Computed values

Compound & Space group & Theory & Remark & Result \\
\hline
tetragonal Ti$_2$FePt & P4/mmm, #123 & r2SCAN & - & conventional cell volume (Z = 1) 58.48 Å³; volume per atom 14.62 Å³ \\
BaTiN2 & I-42d & optB88-vdW & - & conventional cell volume (16 atoms) 279.7 Å³ \\
Ca3Mg2Al4Si4As2 & C2/m & r2SCAN & - & conventional cell volume 658.5 Å³; number of formula units Z 2 \\
hexagonal W$_5$MoTe$_{12}$ & P-62m, #189 & HSE06 & - & conventional cell volume 488.5 Å³; number of formula units Z 1 \\
Li3LuP2 & P-3m1 & r2SCAN & - & conventional cell volume 185.5 Å³; number of atoms in the cell 12; volume per atom 15.46 Å³ \\
orthorhombic RbLiCl$_2$ & Cmcm, #63 & r2SCAN & - & conventional cell volume 428.4 Å³; number of formula units Z 4; volume per atom 26.78 Å³ \\
MgCdPb2N4 & I-4 & r2SCAN & - & conventional cell volume 256.8 Å³; number of formula units Z 2 \\
orthorhombic Ru$_7$Rh & Amm2, #38 & MACE-MPA-0 (machine-learned potential) & - & conventional cell volume (Z = 2) 222.2 Å³; volume per atom 13.89 Å³ \\
orthorhombic TiPoO$_4$ & Pnna, #52 & r2SCANh & - & conventional cell volume (24 atoms) 290.2 Å³; volume per atom 12.09 Å³ \\
orthorhombic LuGe$_2$ & Cmmm, #65 & SevenNet-l3i5 (machine-learned potential) & doubtful: it relaxed to a cell whose proportions differ from the given one's by over 8% & conventional cell volume (12 atoms) 243.6 Å³ \\
LiIn2GaAs2Te2 & P-4m2 & r2SCAN+rVV10 & - & conventional cell volume (Z = 1) 228.5 Å³; volume per atom 28.56 Å³ \\
cubic Mn$_6$GeSi & Pm-3, #200 & PBEsol & - & conventional cell volume 87.03 Å³; number of atoms in the cell 8 \\
tetragonal ZrTa & P4/nmm, #129 & PBEsol & - & conventional cell volume (Z = 2) 79.47 Å³ \\
orthorhombic Cr$_2$(HF$_2$)F$_5$ & Aem2, #39 & r2SCAN+U & - & conventional cell volume 470.0 Å³; number of atoms in the cell 40 \\
MgIr2Sn2 & P-3m1 & PET-OMat-S (machine-learned potential) & - & conventional cell volume 96.66 Å³; number of formula units Z 1 \\
monoclinic Hf$_2$CuBi & P2$_1$/m, #11 & r2SCAN & - & conventional cell volume (Z = 2) 165.4 Å³ \\